{"formula": "indium orthotantalate", "sg": "Pbcn", "xc": "r2SCAN", "hole mass along the a-axis [mₑ]": 1.6, "effective mass of holes in the c direction [mₑ]": 2.7, "hole effective mass along the b axis [mₑ]": 7.6}
{"formula": "magnesium selenate", "sg": "Cmce", "xc": "r2SCAN", "hole mass along the a-axis [mₑ]": 2.2, "effective mass of holes in the c direction [mₑ]": 4.0, "hole effective mass along the b axis [mₑ]": 18}
{"formula": "C14H14N4O6", "sg": "P-1", "xc": "r2SCAN+rVV10", "hole effective mass mh* at 17° from [100] [mₑ]": 9.2, "mh* (14° from c) [mₑ]": 34}
{"formula": "Mo(SO4)2", "sg": "P-1", "xc": "r2SCAN+U+rVV10", "hole effective mass mh* at 2° from [100] [mₑ]": 0.96, "mh* (11° from c) [mₑ]": 4.7}
{"formula": "CoTl₂Cl₄", "sg": "P2₁/m", "xc": "r2SCAN+U+rVV10", "hole effective mass mh* at 2° from [100] [mₑ]": 1.5, "hole effective mass mh* at 2° from the (001) normal [mₑ]": 16, "hole effective mass along the b axis [mₑ]": 27}
{"formula": "ordered Zr₀.₅Ti₀.₅O₂", "sg": "P2/c", "xc": "r2SCAN", "hole effective mass along the b axis [mₑ]": 1.7, "mh* (36° from c) [mₑ]": 1.9, "effective hole mass along a direction tilted 36° from the normal to the b–c plane [mₑ]": 4.9}
{"formula": "La2Ti3O9", "sg": "P-1", "xc": "r2SCAN", "hole effective mass mh* at 2° from [100] [mₑ]": 2.3, "hole effective mass mh* at 16° from the (001) normal [mₑ]": 4.5, "hole mass 4° off the (010) normal [mₑ]": 27}
{"formula": "C₂₆H₃₆Cd₂N₂Se₆", "sg": "P-1", "xc": "r2SCAN+rVV10", "hole effective mass along a direction 2° from [01−1] [mₑ]": 1.7, "hole effective mass mh* at 4° from [100] [mₑ]": 13}
{"formula": "AuBiCl₆", "sg": "P-1", "xc": "r2SCAN+rVV10", "hole effective mass mh* at 20° from the (001) normal [mₑ]": 4.6, "hole effective mass along a direction 26° from [110] [mₑ]": 8.4, "hole effective mass mh* at 10° from [100] [mₑ]": 16}
{"formula": "CsCaRhF6", "sg": "Imma", "xc": "r2SCAN", "hole mass along the a-axis [mₑ]": 1.6}
{"formula": "C16H13NO4S", "sg": "P-1", "xc": "r2SCAN+rVV10", "effective mass of holes at 9° to the b-axis [mₑ]": 4.6, "hole effective mass mh* at 9° from the (001) normal [mₑ]": 10, "effective mass of holes normal to the (100) plane [mₑ]": 48}
{"formula": "Sr5As2OSe", "sg": "Cmc21", "xc": "r2SCAN+rVV10", "hole mass along the a-axis [mₑ]": 0.17, "effective mass of holes in the c direction [mₑ]": 1.6, "hole effective mass along the b axis [mₑ]": 5.0}